Simulation summary

At the DFT-r2SCAN level, TiW (space group Fd-3m) shows a density of electronic states at ε_F of 1.38 per eV per atom.
According to DFT-r2SCAN, the Pt3In/β-Ga2O3(100) contact has a γ_int of 1.58 J m-2.
According to DFT-HSE06, La2PdPtP2 (space group P-6m2) has a calculated E_gap of 0.00 eV.
According to DFT-r2SCAN, WCo (space group Pmma) (under biaxial strain of -0.75% in the (001) plane) has a N(E) within ~0.2 eV of E_F of 0.815 states/eV per atom, a Fermi-surface average of v_F of 4.013 10⁵ m/s, a ΔE vs. the undeformed cell of 2.632 meV per atom and an average in-plane normal stress (+ tensile, − compressive) of -4.459 GPa.
At the DFT-r2SCAN level, Fe5ZnAl6 (space group Cmmm) shows a magnetic moment of 0.26 μ_B/atom.
At the DFT-HSE06 level, the (01-18) surface of delafossite CuTaN2 (space group R-3m) (N-terminated, with CuTa beneath, from the bulk band edges) shows a surface electron affinity of 4.09 eV.
According to PBEsol+D3(BJ), BiNO2F6 (space group Cmmm) (at 3 GPa) (remark: without LO-TO splitting) has a top zone-centre optical mode of 2355 cm-1.
According to DFT-r2SCAN, CaPt3 (space group R-3m) has a bandgap calculated with spin–orbit coupling (SOC) of 0.00 eV.
According to DFT-r2SCAN, Sc3MoN5 (space group P1) has a mass density of 4.50 g/cm³, a formation energy ΔE_cp relative to the most competing phases of 147 meV per atom and a crystal binding energy relative to isolated atoms of 6.09 eV per atom.
At the DFT-r2SCAN level, 15R-SiC shows a specific heat (300 K) of 0.671 J g⁻¹ K⁻¹.
At the DFT-r2SCAN level, Sr2Cu3AgSn4 (space group P-4m2) shows a real part of the dielectric function at 633 nm of -7.9 and an imaginary part of the dielectric function at 633 nm of 8.1.
At the DFT-PBEsol level, Ga3AlN3Sb (space group Cm) (under biaxial strain of +2.4% in the (001) plane, other dimensions fixed) (remark: without LO-TO splitting) shows a top zone-centre optical mode of 564 cm-1.